First-principles data

ZrTiTe2 (space group P-6m2, hexagonal), element: Te; PBEsol, harmonic; PBEsol rms displacement of Te along one axis at 298 K 0.068 Å